Formula; Space group; Method; Remark; Result
hexagonal Ag; P6/mmm, no. 191; CHGNet 0.3.0 (machine-learned potential); -; unit cell volume (3 atoms) 54.88 Å³
La6Ag2SiGeS14; P3; PET-MAD-S 1.6+D3(BJ) (machine-learned potential); -; "unit cell volume 542.8 Å³; number of formula units Z 1"
tetragonal TlAlS2; I-4m2, no. 119; PET-MAD-S 1.6 (machine-learned potential); -; unit-cell volume (8 atoms) 185.7 Å³
γ′-TaCo3; -; PBEsol; -; "unit cell volume 46.17 Å³; number of formula units Z 1"
monoclinic SbTeSe; C2/m, no. 12; PBEsol; -; volume of the unit cell (Z = 4) 377.2 Å³
Ti3VCo4; P4/mmm; SevenNet-l3i5 (machine-learned potential); doubtful: it relaxed to a cell whose proportions differ from the given one's by over 8%; "cell volume V (Z = 1) 103.3 Å³; volume per atom 12.91 Å³"
hexagonal WVS2Se2; P-6m2, no. 187; LDA; doubtful; "volume of the unit cell 107.1 Å³; number of atoms in the cell 6"
orthorhombic SnPb2SSeTe; Amm2, no. 38; PBEsol; -; "cell volume 685.4 Å³; number of formula units Z 4; volume per atom 28.56 Å³"
tetragonal CuZnO2; P-4m2, no. 115; r2SCAN+U; -; cell volume (4 atoms) 43.48 Å³
monoclinic GeTi3O8; C2, no. 5; PET-OMat-S (machine-learned potential); -; "cell volume V 574.8 Å³; number of atoms in the cell 24"
tetragonal Li2PbGeS4; I-42m, no. 121; r2SCAN; -; cell volume V (16 atoms) 334.1 Å³
hexagonal CrPI; P-6m2, no. 187; rev-vdW-DF2; -; "volume of the unit cell 144.6 Å³; number of formula units Z 2; volume per atom 24.10 Å³"